With GGA-PBEsol, we obtain for monoclinic Sc4Pb5Ge3 (Cm) a volume of the unit cell of 540.0 Å³ and a number of formula units Z of 2.